compound  space group  functional  result
NaC9H7O7  P-1  r2SCAN+D3(BJ)  volume of the unit cell 463.5 Å³; number of formula units Z 2
intermetallic Zr3WRe5  R-3m, rhombohedral  r²SCAN  cell volume V (hexagonal axes, 54 atoms) 948.8 Å³
Na2LiScO2N6  C2/m, monoclinic  r2SCANh  cell volume 273.6 Å³; number of formula units Z 2; volume per atom 11.40 Å³
TaWSi2  R-3m  r²SCAN  unit-cell volume (hexagonal axes, Z = 3) 194.8 Å³
silver(I) molybdate  Fd-3m, cubic  r²SCAN  volume of the conventional unit cell 804.2 Å³; number of atoms in the cell 56
Al7InAs7Sb  Cm, monoclinic  PET-OMat-S (machine-learned potential)  cell volume V 798.9 Å³; number of formula units Z 2; volume per atom 24.96 Å³
intermetallic HfTaWMo  Cmm2, orthorhombic  SG4  unit cell volume 136.9 Å³; number of atoms in the cell 8
vanadium tin selenide VSnSe4  P2/m, monoclinic  PBE+D3(BJ)  unit cell volume (Z = 1) 134.4 Å³
ordered SrZr0.5Ti0.5O3  P4/mmm, tetragonal  rigid-ion Morse (force field)  conventional cell volume (10 atoms) 132.1 Å³; volume per atom 13.21 Å³
cadmium magnesium telluride CdMgTe2  P3m1, trigonal  PBEsol  conventional cell volume 134.4 Å³; number of formula units Z 1
lead aluminum zirconium oxide PbAl2ZrO6  R32, rhombohedral  PBEsol  volume of the conventional unit cell (hexagonal axes, Z = 3) 312.5 Å³
chromium arsenide  Pnma, orthorhombic  MS2  unit cell volume (8 atoms) 129.8 Å³
C49 zirconium disilicide  -  SevenNet-l3i5 (machine-learned potential)  unit cell volume 202.3 Å³; number of formula units Z 4; volume per atom 16.86 Å³
ZnTe  F-43m  PBEsol  volume of the unit cell 223.4 Å³; number of formula units Z 4
titanium niobium molybdenum nitride Ti2NbMoN4  P3m1, trigonal  PBE  volume of the conventional unit cell (8 atoms) 81.34 Å³
β-krypton difluoride  -  r2SCAN+D3(BJ)  unit cell volume (Z = 2) 116.7 Å³
Ca2(BO3)(OH)·H2O  P1, triclinic  r²SCAN  cell volume 119.2 Å³; number of atoms in the cell 11
intermetallic KPt3In  P63/mmc, hexagonal  r²SCAN  unit-cell volume 587.0 Å³; number of formula units Z 4
Nb3SnC2Ge2  Pmm2, orthorhombic  PBEsol  volume of the unit cell (Z = 1) 144.7 Å³; volume per atom 18.08 Å³
ZrMoN2  R-3m  PBE  unit cell volume (hexagonal axes) 132.9 Å³; number of atoms in the cell 12
face-centered cubic titanium  -  r²SCAN  unit cell volume 69.48 Å³; number of atoms in the cell 4
lithium gallium aluminum selenide Li2GaAlSe4  I-42m, tetragonal  MACE-MPA-0 (machine-learned potential)  cell volume V 378.4 Å³; number of formula units Z 2
gamma-tin(IV) nitride  -  PBE  unit cell volume 763.3 Å³; number of atoms in the cell 56
barium silver antimonide BaAg2Sb2  P4/nmm, tetragonal  r²SCAN  volume of the unit cell 273.3 Å³; number of formula units Z 2